GGA-PBEsol run on SrAlPdGe₂ (No. 119) finished: bulk resistivity × MFP, c direction = 27.03 10⁻¹⁶ Ω m²